DFT results

- R-3m AgInO2(01-12) on I4/mmm CaO2(001): r²SCAN+rVV10 with HSE06 band edges valence band offset ΔEv (positive if lower in the substrate) 1.13 eV, conduction band offset ΔEc (positive if lower in the substrate) -2.37 eV
- Ge(100) covered by CuScO2(11-20): r²SCAN+rVV10 with HSE06 band edges valence band offset ΔEv (positive if lower in the substrate) -1.87 eV, conduction band offset ΔEc (positive if lower in the substrate) 1.11 eV
- RbHoSe2(0001) covered by CaMg2N2(0001), fit 2: r²SCAN+rVV10 with HSE06 band edges (remark: 4f levels left out) valence band offset ΔEv (positive if lower in the substrate) -1.82 eV, conduction band offset ΔEc (positive if lower in the substrate) -1.08 eV
- AlGaAs2(100) [zincblende (110)] covered by Si3Ge(112) [diamond structure (110)], fit 2: r²SCAN+rVV10 (remark: not checked against measurements) valence band offset ΔEv (positive if lower in the substrate) 0.40 eV, conduction band offset ΔEc (positive if lower in the substrate) -0.51 eV
- TeO3(01-12) covered by AlF3(01-12): r²SCAN+rVV10 with HSE06 band edges valence band offset ΔEv (positive if lower in the substrate) -1.59 eV, conduction band offset ΔEc (positive if lower in the substrate) 6.01 eV
- AlP(110) covered by Sm2O2Te(101): r²SCAN+rVV10 with HSE06 band edges (remark: 4f levels left out) valence band offset ΔEv (positive if lower in the substrate) 0.731 eV, conduction band offset ΔEc (positive if lower in the substrate) 0.491 eV
- SrP(10-10) covered by CaSe(100): r²SCAN+rVV10 with HSE06 band edges valence band offset ΔEv (positive if lower in the substrate) -1.51 eV, conduction band offset ΔEc (positive if lower in the substrate) 0.20 eV
- PbS(100) covered by SrTiO3(100): r²SCAN+rVV10 with HSE06 band edges valence band offset ΔEv (positive if lower in the substrate) -2.36 eV